Computed values

At the r²SCAN level, N and Ti on each other's sites in ε-Ti2N (space group P42/mnm) (charge: 0) (remark: ends as another defect, in which an exchanged atom lies far from the site that it was given) shows a defect formation energy E_form of a closely spaced antisite pair of 13.59 eV.

At the r²SCAN with spin–orbit coupling level, minium (lead tetroxide) shows a relaxation-time-normalized electrical conductivity of the undoped crystal at 900 K of 0.00091 ×10¹⁸ per Ω m s.

At the r²SCAN level, strontium scandate (space group Ama2) (+1% equibiaxial strain in (010), other strain components zero) shows an E_strain of 1.357 meV/atom and an average in-plane normal stress (+ tensile, − compressive) of 1.254 GPa.

According to r²SCAN, FePt5Ga2 (space group Cmmm) has a compression modulus of 221 GPa.

At the r²SCAN level, La2Ni3As (space group Fmmm) shows a number of electrons in occupied 5d states per La atom of 2.2, a La 5d-band center vs. E_F (occupied states) of -2.43 eV, a number of electrons in occupied 4f states per La atom of 0.2, a La 4f-band center vs. E_F (occupied states) of -1.64 eV, a number of electrons in occupied 3d states per Ni atom of 8.9 and a Ni 3d-band center vs. E_F (occupied states) of -1.75 eV.

At the r²SCAN+rVV10 level, amorphous In20Ge10As6Se64 (remark: a learned potential made the glass) shows an ε_∞ of 7.70 and a static dielectric constant of 14.1.

At the r²SCAN level, Pb replacing Ga (site 4 of 4) in ordered In0.125Ga0.5Al0.375Sb (space group R3m) (1 of 16 replaced) shows a substitution energy E_sub of 1.25 eV.

At the HSE06 level, N replacing O in Sr2Zr7O16 (space group R-3) (Wyckoff 6c, x = 0, y = 0, z = 0.43) (remark: further charges may be stable) shows a (3+/2+) thermodynamic transition level above the valence band edge of 1.63 eV, a (3+/2+) thermodynamic transition level below the conduction band edge of 4.04 eV, a (2+/+) thermodynamic transition level above the valence band edge of 1.70 eV, a (2+/+) thermodynamic transition level below the conduction band edge of 3.97 eV, a (+/−) thermodynamic transition level above the valence band edge of 2.18 eV and a (+/−) thermodynamic transition level below the conduction band edge of 3.49 eV.

According to r²SCAN, Cs2LiAsO4 (space group Cmc2_1) has an elastic stiffness C44 of 6.9 GPa, an elastic stiffness C55 of 9.7 GPa and an elastic stiffness C66 of 11.8 GPa.

According to r²SCAN with spin–orbit coupling, Ge7Si25 (space group P1) (remark: The undoped crystal's own electrons and holes change the coefficient by 10 μV/K or more up to 10¹⁸ per cm³ at 600 K and up to 10¹⁹ at 900 K, and the second set's often at heavier doping and lower temperature too. Those values hang on the gap, and on giving electrons and holes the same relaxation time. r2SCAN usually makes a gap too narrow. HSE06 gives these bands a gap of 1.03 eV) has an intrinsic conductivity normalised by the scattering time τ along the axis of highest σ at 600 K of 0.016 ×10¹⁸ per Ω m s, an intrinsic conductivity normalised by the scattering time τ along the axis of highest σ at 900 K of 0.26 ×10¹⁸ per Ω m s, an undoped electrical conductivity over relaxation time along the second principal axis at 600 K of 0.014 ×10¹⁸ per Ω m s, an undoped electrical conductivity over relaxation time along the second principal axis at 900 K of 0.23 ×10¹⁸ per Ω m s, an undoped σ/τ along the least conducting axis at 600 K of 0.0091 ×10¹⁸ per Ω m s and an undoped σ/τ along the least conducting axis at 900 K of 0.17 ×10¹⁸ per Ω m s.

At the r²SCAN level, Hf2MoAl3 (space group R-3m) shows a mean atomic volume of 17.4 Å^3/atom.

At the HSE06 level, FeCo2PtNi4 (space group Pmmm) shows a calculated band gap of 0.00 eV.